DFT results

| formula | space group | case | functional | remark | result |
|---|---|---|---|---|---|
| CaMg2H6 | P4/mmm | +2.4% biaxial strain in the (110) plane | PET-MAD-S 1.6 (machine-learned potential) | - | strain-induced change in total energy 4.336 meV/atom; avg. in-plane stress (+ = tension) 2.380 GPa |
| BaMgAg₂V₂O₈ | P3̄, no. 147 | +0.75% uniaxial strain along [1-100] | PET-OMAD-S (machine-learned potential) | - | strain-induced change in total energy 0.211 meV/atom; uniaxial stress (tension positive) 0.674 GPa |
| Pb2Sb2O4BrCl | Amm2 | +1.6% uniaxial strain along [001] | CHGNet 0.3.0 (machine-learned potential) | doubtful: it relaxed to a cell whose proportions differ from the given one's by over 8% | strain-induced change in total energy 0.334 meV/atom; uniaxial stress (tension positive) 0.284 GPa |
| ordered Mg₀.₂Cd₀.₈Se | R3m, no. 160 | +2.4% biaxial strain in the (0001) plane | LDA | - | strain-induced change in total energy 8.719 meV/atom; avg. in-plane stress (+ = tension) 2.096 GPa |
| wurtzite MgSe | P63mc | +2% biaxial strain in the (0001) plane, other dimensions held | PBEsol+D3(BJ) | - | strain-induced change in total energy 7.005 meV/atom; avg. in-plane stress (+ = tension) 2.178 GPa |
| Ti₂Ta₅ | I4/mmm, no. 139 | -3.6% biaxial strain in the (100) plane | PET-OMAD-S (machine-learned potential) | - | strain-induced change in total energy 19.71 meV/atom; avg. in-plane stress (+ = tension) -5.950 GPa |
| CsI2 | C2/m | +2% biaxial strain in the (100) plane | r²SCAN | - | strain-induced change in total energy 1.518 meV/atom; avg. in-plane stress (+ = tension) 0.211 GPa |
| C₇H₉NO₂Se | P1, no. 1 | +2.4% uniaxial strain along [001] | PET-OMAD-S+D3(BJ) (machine-learned potential) | - | strain-induced change in total energy 0.492 meV/atom; uniaxial stress (tension positive) 0.628 GPa |
| ScTe₂ | Immm, no. 71 | +1.5% uniaxial strain along [010], other dimensions held | r²SCAN | doubtful | strain-induced change in total energy 2.097 meV/atom |
| Ni₂Cu₃ | Immm, no. 71 | +2% biaxial strain in the (100) plane | MACE-MPA-0 (machine-learned potential) | - | strain-induced change in total energy 8.023 meV/atom; avg. in-plane stress (+ = tension) 5.449 GPa |
| InSc₂Al₄N₇ | R3m, no. 160 | +1% biaxial strain in the (0001) plane | PET-MAD-S 1.6 (machine-learned potential) | - | strain-induced change in total energy 2.769 meV/atom; avg. in-plane stress (+ = tension) 3.594 GPa |
| Cu₂HgSnTe₄ | I4̄2m, no. 121 | +2.25% biaxial strain in the (001) plane | PET-MAD-S 1.6 (machine-learned potential) | - | strain-induced change in total energy 4.622 meV/atom; avg. in-plane stress (+ = tension) 1.091 GPa |
| CaK₂Se₂ | P3̄m1, no. 164 | +1.6% biaxial strain in the (10-10) plane, other dimensions held | MS0 | - | strain-induced change in total energy 2.266 meV/atom; avg. in-plane stress (+ = tension) 0.765 GPa |
| Zr3NiO | Cmcm | +2.25% biaxial strain in the (010) plane, other dimensions held | r²SCAN | - | strain-induced change in total energy 18.29 meV/atom; avg. in-plane stress (+ = tension) 7.785 GPa |
| γ-Ti₃O₅ | C2/c, no. 15 | +3% shear strain between [010] and [100] | GGA-PBEsol | - | strain-induced change in total energy 2.228 meV/atom; stress in shear 2.164 GPa |
| wurtzite ZnTe | P63mc | +1.2% biaxial strain in the (0001) plane | r²SCAN | - | strain-induced change in total energy 2.603 meV/atom; avg. in-plane stress (+ = tension) 1.276 GPa |
| PtN₂ | Pa3̄, no. 205 | +0.8% biaxial strain in the (001) plane | GGA-PBEsol | - | strain-induced change in total energy 2.778 meV/atom; avg. in-plane stress (+ = tension) 6.588 GPa |
| D03 Fe₃Ge | - | -1.2% uniaxial strain along [111] | MACE-MPA-0 (machine-learned potential) | - | strain-induced change in total energy 1.632 meV/atom; uniaxial stress (tension positive) -3.691 GPa |
| Zr₄Mo₄Al₃Ga | Amm2, no. 38 | -1.2% biaxial strain in the (001) plane | HSE | doubtful | strain-induced change in total energy 5.310 meV/atom |
| AlGaO₃ | C2/c, no. 15 | -0.8% biaxial strain in the (001) plane | PET-OMAD-S (machine-learned potential) | - | strain-induced change in total energy 1.288 meV/atom; avg. in-plane stress (+ = tension) -2.663 GPa |
| C₂H₄O₂SSe | Pc, no. 7 | -2% uniaxial strain along [010] | r2SCAN+D3(BJ) | - | strain-induced change in total energy 0.334 meV/atom; uniaxial stress (tension positive) -0.464 GPa |
| RbCd4P2As | R-3m | +1.5% biaxial strain in the (0001) plane | MACE-MPA-0 (machine-learned potential) | - | strain-induced change in total energy 3.039 meV/atom; avg. in-plane stress (+ = tension) 1.185 GPa |
| BaAlGaB₂O₇ | R3, no. 146 | +2.4% uniaxial strain along [11-20] | PET-OMat-S (machine-learned potential) | - | strain-induced change in total energy 3.345 meV/atom; uniaxial stress (tension positive) 2.853 GPa |
| Ga2AlBP4 | R3m | -0.75% biaxial strain in the (11-20) plane | GFN1-xTB (tight binding) | - | strain-induced change in total energy 1.093 meV/atom; avg. in-plane stress (+ = tension) -1.201 GPa |
| NaBa4Ta3O12 | Im-3m | +3% shear strain between [110] and [001] | MACE-MPA-0 (machine-learned potential) | - | strain-induced change in total energy 3.167 meV/atom; stress in shear 2.294 GPa |
| β-GaN | - | +2.4% shear strain between [110] and [001] | r²SCAN | - | strain-induced change in total energy 3.362 meV/atom; stress in shear 3.889 GPa |
| MgTe | F4̄3m, no. 216 | +1.6% biaxial strain in the (001) plane | MACE-MPA-0+D3(BJ) (machine-learned potential) | - | strain-induced change in total energy 1.579 meV/atom; avg. in-plane stress (+ = tension) 0.465 GPa |
| Rb₂SiSb₂ | Ibam, no. 72 | +1% biaxial strain in the (010) plane, other dimensions held | GGA-PBEsol | - | strain-induced change in total energy 1.094 meV/atom; avg. in-plane stress (+ = tension) 0.448 GPa |
| NbW₂Mo₃Co₇ | R3m, no. 160 | -2.4% biaxial strain in the (0001) plane | PET-OMat-S (machine-learned potential) | - | strain-induced change in total energy 23.88 meV/atom; avg. in-plane stress (+ = tension) -13.05 GPa |
| PbMgSn₃Se₂Te₃ | Amm2, no. 38 | +1% biaxial strain in the (001) plane, other dimensions held | r²SCAN | doubtful | strain-induced change in total energy 2.132 meV/atom |
| AgCu | P4/mmm, no. 123 | +2% uniaxial strain along [100] | EAM (force field) | - | strain-induced change in total energy 3.046 meV/atom; uniaxial stress (tension positive) 3.083 GPa |
| CoNiSi₄ | Pmmn, no. 59 | +3% biaxial strain in the (100) plane | WC | doubtful | strain-induced change in total energy 21.22 meV/atom |